At the PBEsol+DMFT at 600 K level, magnesium manganese oxide (MgMnO2) (R-3m, No. 166) (double counting: following, bands: pbesol, kelvin: 600) shows a percentage of magnetic-ion-derived states at the poorer edge of the DMFT gap Eg, reported as 0 if Eg is zero or set by a wide band of 0.00 %.
At the r²SCAN+rVV10 level, magnesium cadmium selenide (Mg2CdSe3) (Cc, No. 9) shows a mean atoms-in-molecules (AIM) charge on Mg of 1.65 e, a mean atoms-in-molecules (AIM) charge on Cd of 0.81 e and a mean atoms-in-molecules (AIM) charge on Se of -1.37 e.
At the DFT (r2SCAN) level, Mg3Pt on an amorphous Al2O3 substrate (remark: a learned potential made the glass) shows a vacuum WF of the gate electrode with the dielectric removed of 3.37 eV.
According to r²SCAN+rVV10, ErBO3 (P-1, No. 2) has a shear modulus μ of 91 GPa and a Young's modulus E of 231 GPa.